Simulation summary

Within r2SCAN+U+rVV10, CsCuCrCl<sub>6</sub> [C2] is found to have a first-neighbor distance r(Cu–Cl) of 2.30 Å, a first-neighbor distance r(Cr–Cl) of 2.32 Å and a first-neighbor distance r(Cs–Cl) of 3.39 Å.

Within r2SCAN+rVV10, C<sub>4</sub>H<sub>6</sub>Cl<sub>2</sub>CuN<sub>2</sub>O<sub>2</sub> [Pc] is found to have a first-neighbor distance r(Cu–Cl) of 2.24 Å.

Within r²SCAN, the thallium cerium fluoride Tl2CeF6 [Immm] is found to have a first-neighbor distance r(Ce–F) of 2.20 Å and a first-neighbor distance r(Tl–F) of 2.78 Å.

HfZnAl [P-6m2] was studied in r²SCAN, where its first-neighbor distance r(Zn–Al) equals 2.49 Å and its first-neighbor distance r(Hf–Zn) equals 2.94 Å.

ScZr<sub>2</sub>Zn<sub>9</sub> [R-3m] was studied in r²SCAN, where its closest Zn–Zn contact distance equals 2.55 Å, its first-neighbor distance r(Zr–Zn) equals 2.99 Å and its first-neighbor distance r(Sc–Zn) equals 3.00 Å.

Within r2SCAN+rVV10, Rb<sub>2</sub>KUTe<sub>4</sub> [P2/m] is found to have a first-neighbor distance r(U–Te) of 2.93 Å, a first-neighbor distance r(K–Te) of 3.42 Å and a first-neighbor distance r(Rb–Te) of 3.53 Å.

Within r²SCAN, BaZn<sub>2</sub>O<sub>3</sub> [Immm] is found to have a first-neighbor distance r(Zn–O) of 1.98 Å and a first-neighbor distance r(Ba–O) of 2.79 Å.

Within r2SCAN+U, Fe<sub>2</sub>OF<sub>3</sub> [Imma] is found to have a first-neighbor distance r(Fe–O) of 1.91 Å and a first-neighbor distance r(Fe–F) of 2.00 Å.